Computed values

1. CrO (space group P42/mmc), double counting: following, kelvin: 600: PBEsol+DMFT at 600 K, paramagnetic DMFT gap in the paramagnetic phase 1.3 eV, largest long-lived local moment along one axis in paramagnetic DMFT 3.8 Bohr magnetons, largest DMFT instantaneous on-site magnetic moment (z component) 3.87 Bohr magnetons